Computed values

Rb4I4Cl23F (Cm) was studied in DFT (r2SCAN) (remark: doubtful: the cell may not be fully relaxed), where its computed largest gap near EF equals 2.257 eV and its computed occupied-unoccupied gap equals 2.257 eV.

CaScAl4 intermetallic (F-43m) was studied in DFT (r2SCAN), where its Ca 3d contribution to N(EF) in states per eV per Ca atom equals 0.47, its Sc 3d contribution to N(EF) in states per eV per Sc atom equals 1.19 and its Al 3p contribution to N(EF) in states per eV per Al atom equals 0.30.

NH4CoPO4·H2O (Pmn2_1) was studied in r2SCAN+U+rVV10, where its Néel transition temperature equals 3.4 K, its magnetic transition temperature from mean-field theory (MFT) equals 20 K and its paramagnetic Curie–Weiss temperature equals -35 K.

Within DFT (r2SCAN), Mn2Al5Ge5 (manganese aluminum germanide) (Cmcm) is found to have a DOS at the Fermi level of 0.34 per eV per atom.